monoclinic KBeBO$_3$ [#12] by r2SCAN+rVV10 → magnetic moment 0.00 μB/formula unit
triclinic PbAs$_2$S$_4$ [#1] by PBE → magnetic moment 0.00 μB/formula unit
rhombohedral V$_2$Mo$_2$Os [#166] by r2SCAN → magnetic moment 0.00 μB/formula unit
YbLu3Co8 [P-4m2] by HSE06 (remark: another spin order may be lower) → magnetic moment 10.72 μB/formula unit
orthorhombic La$_3$Mg$_3$HfTaO$_{12}$ [#70] by r2SCAN → magnetic moment 0.00 μB/formula unit
trigonal Fe$_8$PtNi$_3$ [#164] by r2SCAN (remark: another spin order may be lower) → magnetic moment 26.03 μB/formula unit
tetragonal CdInP$_2$ [#115] by r2SCAN+rVV10 → magnetic moment 0.00 μB/formula unit
monoclinic Mn$_2$SnSe$_4$ [#10] by PBEsol+SOC → magnetic moment 0.00 μB/formula unit
tetragonal Ba$_2$Sc$_8$Ni$_7$Sb$_8$S$_2$ [#115] by r2SCAN → magnetic moment 0.00 μB/formula unit
triclinic MgSi$_2$Se$_5$ [#2] by r2SCAN+rVV10 → magnetic moment 0.00 μB/formula unit
V2Pt [I4/mmm] by PBE → magnetic moment 0.00 μB/formula unit
rhombohedral K$_2$Hf(BO$_3$)$_2$ [#166] by r2SCAN → magnetic moment 0.00 μB/formula unit
half-Heusler TiPdGe by r2SCAN → magnetic moment 0.00 μB/formula unit
Mo9O26 [P2/c] by HSE06 → magnetic moment 1.00 μB/formula unit
tetragonal TiVMnCo [#99] by PBE → magnetic moment 0.87 μB/formula unit
monoclinic MnAu$_8$Cu$_2$ [#12] by r2SCAN (remark: another spin order may be lower) → magnetic moment 4.36 μB/formula unit
trigonal AgAlP$_2$S$_6$ [#163] by r2SCAN+rVV10 → magnetic moment 0.00 μB/formula unit
hexagonal HfBe$_2$ [#194] by r2SCAN → magnetic moment 0.00 μB/formula unit
tetragonal SmPtSi [#109] by HSE12s (remark: other calculations of this phase find no net moment) → magnetic moment 5.30 μB/formula unit
triclinic BiSc$_4$IrSb$_4$I$_{30}$ [#1] by r2SCAN+D3 → magnetic moment 0.00 μB/formula unit
rhombohedral Hf$_{35}$TlSn$_3$GeC$_{28}$Sb$_{10}$ [#146] by r2SCAN → magnetic moment 0.00 μB/formula unit
tetragonal Ni$_6$AlSi [#123] by HSE06 → magnetic moment 3.00 μB/formula unit
tetragonal Sc$_4$MgSi$_2$ [#123] by r2SCAN → magnetic moment 0.00 μB/formula unit
trigonal TlTiSbO$_6$ [#149] by r2SCAN+U+rVV10 → magnetic moment 0.00 μB/formula unit
rhombohedral Hf$_3$ZrC$_2$ [#166] by r2SCAN+rVV10 → magnetic moment 0.00 μB/formula unit
monoclinic Ba$_2$Ir$_3$O$_8$ [#12] by r2SCAN → magnetic moment 0.00 μB/formula unit
orthorhombic K$_2$PdAs$_2$ [#63] by r2SCAN → magnetic moment 0.55 μB/formula unit
trigonal Li$_3$Ag$_9$Te$_2$ [#147] by r2SCAN → magnetic moment 0.00 μB/formula unit
cubic Rh$_2$As [#225] by PBE → magnetic moment 0.00 μB/formula unit
hexagonal Fe$_4$HgPb [#187] by LDA (remark: doubtful; another spin order may be lower) → magnetic moment 9.83 μB/formula unit
o-lithium manganese dioxide by PBE → magnetic moment 0.00 μB/formula unit
AgInSnSe2S2 [Imma] by r2SCAN → magnetic moment 0.00 μB/formula unit